First-principles data

- Pb₂MnAlO₂(BO₃)₂ (space group P2₁/c, #14): r²SCAN+U unit cell volume 339.6 Å³, number of formula units Z 2
- Heusler ZrCu2Al (space group Fm-3m): SevenNet-l3i5 (machine-learned potential) unit-cell volume 243.6 Å³, number of formula units Z 4